{"formula": "Ti3Ni20B6", "sg": "Fm-3m", "xc": "r2SCAN", "ΔE_hull [meV/atom]": 0.0, "cohesive energy [eV/atom]": 5.40, "N(EF) [per eV per atom]": 0.72, "bare Sommerfeld coefficient [mJ/(mol K²)]": 49.0, "density [g/cm^3]": 8.09}
{"formula": "Pa3P4", "sg": "I-43d", "xc": "r2SCAN", "ΔE_hull [meV/atom]": 0.0, "cohesive energy [eV/atom]": 6.03, "N(EF) [per eV per atom]": 1.37, "bare Sommerfeld coefficient [mJ/(mol K²)]": 22.61, "density [g/cm^3]": 9.52, "DFT+SOC formation energy [eV/atom]": -1.393}
{"formula": "monoclinic Ba2YIn2Bi4", "sg": "C2/m", "xc": "r2SCAN+rVV10", "ΔE_hull [meV/atom]": 44, "cohesive energy [eV/atom]": 3.47, "N(EF) [per eV per atom]": 0.31, "bare Sommerfeld coefficient [mJ/(mol K²)]": 6.66, "density [g/cm^3]": 7.59, "DFT+SOC formation energy [eV/atom]": -0.760}
{"formula": "monoclinic Cu5Si2Te7", "sg": "C2", "xc": "r2SCAN+rVV10", "ΔE_hull [meV/atom]": 2, "cohesive energy [eV/atom]": 3.53, "N(EF) [per eV per atom]": 0.32, "bare Sommerfeld coefficient [mJ/(mol K²)]": 10.6, "density [g/cm^3]": 5.92, "DFT+SOC formation energy [eV/atom]": -0.105}